Simulation summary

compound & space group & case & method & result \\
\hline
ZnPb$_2$S$_2$Se & C2, monoclinic & - & GGA-PBEsol & density ρ 7.088 g/cc; mean NN distance 2.617 Å; a-axis length 6.552 Å; unit-cell parameter c 9.896 Å; lattice angle β of the conventional cell 92.16 deg; mean distance between the lead site and the 2 closest atoms 2.854 Å \\
barium tin telluride (BaSn$_3$Te$_4$) & Cmmm, orthorhombic & - & HSE06 with spin–orbit coupling & intrinsic carrier concentration n$_i$ at room temperature 3.1e+14 cm^-3; intrinsic carrier concentration n$_i$ at T = 600 K 8.5e+16 cm^-3; intrinsic carrier concentration n$_i$ at T = 900 K 1.2e+18 cm^-3 \\
rubidium silver magnesium chloride (Rb$_2$Ag$_2$MgCl$_6$) & R-3m, rhombohedral & - & r2SCAN+rVV10 & E above hull 95 meV per atom; atomisation energy per atom 3.23 eV per atom; density ρ 3.37 g/cc \\
intermetallic SrCa$_4$InAl$_5$ & P-6m2, hexagonal & - & r²SCAN & optical reflectivity R at 450 nm 55 %; optical reflectivity R at 550 nm 54 %; optical reflectivity R at 633 nm 53 %; optical reflectivity R at 650 nm 53 % \\
intermetallic PtPd$_2$Au & P4/mmm, tetragonal & biaxial ε$_∥$ = +3%, (001) plane & HSE12s+SOC & electronic DOS in a window of about ±0.2 eV centered on the Fermi energy 0.802 states/eV per atom; average band velocity magnitude at E$_F$ 3.961 10⁵ m/s; average in-plane normal stress (+ tensile, − compressive) 2.395 GPa \\
Ti16Ge5N12 & R3m & - & r²SCAN & formation energy from the elements -1.5 eV per atom \\
Mg2Ni2Ge3 & C2/m & - & r²SCAN & resistivity–mean free path product along the worst axis 13.3 ×10⁻¹⁶ Ω m² \\
HgTiO3 & R-3c & holes & r2SCAN with spin–orbit coupling & S (900 K, doping 1e+18 cm⁻³) 798 μV/K; S (900 K, doping 1e+19 cm⁻³) 600 μV/K; S (900 K, doping 1e+20 cm⁻³) 402 μV/K; S (900 K, doping 1e+21 cm⁻³) 213 μV/K \\